DFT results

GaNd₃O₆ in Cmc2₁, orthorhombic by r2SCAN => mass density 6.65 g/cm³, energy relative to competing phases -21 meV atom⁻¹
Ca₃Li₂ in R3̄m, rhombohedral by PBE+D3 => mass density 1.40 g/cm³, DOS at the Fermi level 0.98 per eV per atom
CrPdS₂ in R3̄m, rhombohedral by r2SCAN => mass density 5.28 g/cm³, energy relative to competing phases 132 meV atom⁻¹, E_coh 4.02 eV atom⁻¹, DOS at the Fermi level 0.48 per eV per atom
AsKZn in P6̄m2, hexagonal by r2SCAN => mass density 3.77 g/cm³, energy relative to competing phases 9 meV atom⁻¹
GdNpO₄ in P4/mmm, tetragonal by r2SCAN (remark: the magnetic order is undecided) => magnetic moment per atom 1.5 Bohr magnetons per atom
TaRuSb in F-43m by r2SCAN => magnetic moment per atom 0.0 Bohr magnetons per atom
Cu₂GeTe₂ in R3̄m, rhombohedral by rev-vdW-DF2 => mass density 6.74 g/cm³, energy relative to competing phases 110 meV atom⁻¹, DOS at the Fermi level 0.01 per eV per atom
Y3MgN in Pm-3m by r²SCAN+rVV10 => mass density 4.39 g/cm³, energy relative to competing phases 5 meV atom⁻¹, E_coh 4.78 eV atom⁻¹, DOS at the Fermi level 0.79 per eV per atom
TiWGe2 in P4mm by PET-MAD-S 1.6 (machine-learned potential) => lowest zone-center optical phonon frequency (negative if imaginary) 124.3 cm^-1
B2 AgMg by PET-OMAD-S (machine-learned potential) => bulk modulus B 67 GPa [observed: bulk modulus = 66.2 GPa (beta', single crystal, 250 K, from single-crystal elastic constants)]
double perovskite barium ytterbium niobate by r2SCAN => E_f -3.3 eV atom⁻¹
platinous oxide in P4₂/mmc, tetragonal by HSE06 => calculated band gap 1.1 eV [observed: PtO (phase not stated): band gap = 1.3 eV (anodic passive film on the metal)]